DFT results

[hybrid DFT (HSE06)] h-boron nitride, B vacancy neighboring C substituting for N (remark: C_N–v_B(-3) may not be converged; C_N–v_B can rearrange into a lower defect): (-3/-2) triple acceptor level above the valence band = 5.13 eV, (-3/-2) triple acceptor level below the conduction band = 0.42 eV
[hybrid DFT (HSE06)] monoclinic hafnium oxide, Mg substituting for Hf neighboring La substituting for Hf (remark: the host may rearrange around La_Hf–Mg_Hf(-1)): (-3/-1) transition level above the valence band = 1.88 eV, (-3/-1) transition level below the conduction band = 3.81 eV
[DD-RSH-CAM] Cu2MoO4 (Fddd, no. 70), Ta substituting for Mo: (-1/0) acceptor level above the valence band = 2.01 eV, (-1/0) acceptor level below the conduction band = 1.53 eV
[hybrid DFT (HSE06)] Ba2SrAs4 (Fdd2, no. 43), H interstitial: (-1/+1) transition level above the valence band = 0.74 eV, (-1/+1) transition level below the conduction band = 0.44 eV
[r²SCAN with HSE06 band edges] Cu2GeSe3 (Cc), Se on Ge's site (remark: further charges may be stable): (-1/0) acceptor level above the valence band = 0.14 eV, (-1/0) acceptor level below the conduction band = 0.32 eV, (-2/-1) double acceptor level above the valence band = 0.41 eV, (-2/-1) double acceptor level below the conduction band = 0.04 eV
[hybrid DFT (HSE06)] Zn3BeTe4 (P-43m), Be vacancy (remark: further charges may be stable): (-2/-1) double acceptor level above the valence band = 0.43 eV, (-2/-1) double acceptor level below the conduction band = 2.35 eV
[hybrid DFT (HSE06)] β-Ga2O3 (C2/m), interstitial Cr (remark: further charges may be stable): (+3/+4) transition level above the valence band = 0.53 eV, (+3/+4) transition level below the conduction band = 3.67 eV, (+1/+3) transition level above the valence band = 3.66 eV, (+1/+3) transition level below the conduction band = 0.55 eV, (0/+1) donor level above the valence band = 4.02 eV, (0/+1) donor level below the conduction band = 0.19 eV
[r²SCAN with HSE06 band edges] Sr2InNbO6 (P21/c, no. 14), H interstitial (remark: further charges may be stable): (-1/+1) transition level above the valence band = 4.20 eV, (-1/+1) transition level below the conduction band = 1.07 eV
[hybrid DFT (HSE06)] Tl3SbS3 (R3m, no. 160), N substituting for S: (+1/+2) double donor level above the valence band = 0.57 eV, (+1/+2) double donor level below the conduction band = 1.36 eV, (-1/+1) transition level above the valence band = 0.89 eV, (-1/+1) transition level below the conduction band = 1.04 eV
[hybrid DFT (HSE06)] corundum-type Mg4Ta2O9, O interstitial: (-2/0) transition level above the valence band = 3.17 eV, (-2/0) transition level below the conduction band = 2.87 eV
[PBE0] zircon-type hafnium silicate, Hf vacancy (remark: v_Hf(-4) may not be converged): (-4/-2) transition level above the valence band = 2.53 eV
[hybrid DFT (HSE06)] chalcopyrite CuBS2, Cu interstitial: (-1/+1) transition level above the valence band = 2.22 eV, (-1/+1) transition level below the conduction band = 0.55 eV